Calculated properties

- hexagonal La₂O₃ in P-3m1, No. 164, silicon substitutional on lanthanum next to a nitrogen substitutional on oxygen: DFT (r2SCAN) (remark: N_O–Si_La(+5) may not be converged) (5+/3+) defect level above the top of the valence band 0.86 eV
- wurtzite GaN in P63mc, Cd on Ga's site next to In on Ga's site: DFT (r2SCAN) (+/0) defect level above the top of the valence band -0.10 eV, (0/-) defect level above the top of the valence band 0.27 eV